First-principles data

Cu5Au4Al [P-1] / DFT (r2SCAN) / real part of the dielectric constant at a wavelength of 633 nm -11 / imaginary permittivity ε″ at 633 nm 5.7
Y3Ag4Si4 [Immm] / DFT (r2SCAN) / real part of the dielectric constant at a wavelength of 633 nm 0.48 / imaginary permittivity ε″ at 633 nm 12
Hf4ZnC2P [P-6m2] / DFT (r2SCAN) / real part of the dielectric constant at a wavelength of 633 nm 4.8 / imaginary permittivity ε″ at 633 nm 6.6
LaPdAuAl2 [P4/nmm] / DFT (r2SCAN) / real part of the dielectric constant at a wavelength of 633 nm -6.1 / imaginary permittivity ε″ at 633 nm 13
Ba2CuO4 [I4/mmm] / DFT (r2SCAN) / real part of the dielectric constant at a wavelength of 633 nm 1.2 / imaginary permittivity ε″ at 633 nm 6.4
La3Cu4Sb4O2 [I4/mmm] / DFT (r2SCAN) / real part of the dielectric constant at a wavelength of 633 nm 1.0 / imaginary permittivity ε″ at 633 nm 15
Ca5Ag4Au [P4/mmm] / DFT (r2SCAN) / real part of the dielectric constant at a wavelength of 633 nm -9.1 / imaginary permittivity ε″ at 633 nm 8.4
ScAu2Al [P6_3/mmc] / DFT (r2SCAN) / real part of the dielectric constant at a wavelength of 633 nm 2.5 / imaginary permittivity ε″ at 633 nm 13
TiNiP [Pnma] / DFT (r2SCAN) / real part of the dielectric constant at a wavelength of 633 nm 6.1 / imaginary permittivity ε″ at 633 nm 21
La2AgAl4Ge3 [P-4m2] / DFT (r2SCAN) / real part of the dielectric constant at a wavelength of 633 nm -8.1 / imaginary permittivity ε″ at 633 nm 22
Ca3Cu2Ga3 [Cmcm] / DFT (r2SCAN) / real part of the dielectric constant at a wavelength of 633 nm -6.8 / imaginary permittivity ε″ at 633 nm 17
PdAgAuSn2 [P4/nmm] / DFT (r2SCAN) / real part of the dielectric constant at a wavelength of 633 nm -22 / imaginary permittivity ε″ at 633 nm 26